Simulation summary

Ba3Sr5Sn16 (space group Pm) / DFT-PBEsol / mean interatomic distance between barium and its 9 nearest neighbouring atoms: 3.504 Å / mean interatomic distance between strontium and its 9 nearest neighbouring atoms: 3.492 Å